| Formula | Space group | observed | Functional | Remark | Formation energy [eV/atom] |
|---|---|---|---|---|---|
| KHBr2 | I4/mcm | - | r2SCAN+rVV10 | - | -1.1 |
| Mo2Ni3Ga8 | I-43d | - | r2SCAN | - | -0.3 |
| ZnMnV4O8 | I-4 | - | r2SCAN+U | - | -2.4 |
| RbKPtC2 | P3m1 | - | r2SCAN+rVV10 | - | -0.1 |
| TlSbO2 | Cc | - | r2SCAN | - | -1.1 |
| AlB2-type titanium diboride | P6/mmm | formation enthalpy -305 kJ/mol (hexagonal) | PBE | - | -1.1 |
| Ac2O2Se | Amm2 | - | PBE | - | -3.0 |
| LuHfTaO6 | C2/c | - | HSE06 | - | -3.4 |
| KNb3O2N4 | C2/c | - | r2SCAN+rVV10 | - | -1.6 |
| Na8Tl2Cl3F5Br2 | Pm | - | LDA | doubtful: it includes the strain energy of another functional's geometry | -2.1 |
| Rb2SnAs2 | Ibam | - | HSEsol | - | -0.5 |
| TaNbN | P4/nmm | - | PET-MAD-S 1.6 (machine-learned potential) | - | -0.9 |